Crystal, Space group, Theory, ε_elec from r2SCAN, experiment
chalcopyrite ZnGeP2, I-42d, DFT-r2SCAN, 10.57, electronic permittivity 10.07 (chalcopyrite)
Sn2TiO6, P4_2/mnm, DFT-r2SCAN, 4.89, -
LiSrP, P63/mmc, DFT-r2SCAN, 6.97, -
Zn2TeS, Cm, DFT-r2SCAN, 6.77, -
As4S4, C2/c, DFT-r2SCAN, 5.94, -
SnFeW, F-43m, DFT-r2SCAN, 28.20, -
Al3AgAs2Se2, P-4m2, DFT-r2SCAN, 7.05, -
Be5SeS4, I-4m2, DFT-r2SCAN, 5.07, -
MgBaF4, Cmc2_1, DFT-r2SCAN, 2.23, -
CsZnScS3, Cmcm, DFT-r2SCAN, 4.99, -
AlSiCN, Pmn2_1, DFT-r2SCAN, 5.36, -
Mg3Ca4H14, P-62m, DFT-r2SCAN, 4.02, -
InNaK2Sb2, Cmce, DFT-r2SCAN, 7.75, -
Dy4CaRaO8, Pmc2_1, DFT-r2SCAN, 4.00, -
Gd2S3-type Y2O3, Pnma, DFT-r2SCAN, 4.39, Y2O3 (Ia-3): electronic permittivity 3.72 (square of refractive index)
LaBiO4, C2/c, DFT-r2SCAN, 5.43, -